1. Cs2BiGaBr6 in C2/m: rev-vdW-DF2 total magnetic moment 0.00 μB per formula unit
2. CrIr3 in Pm-3m: r2SCAN meta-GGA net magnetic moment 1.45 μB per formula unit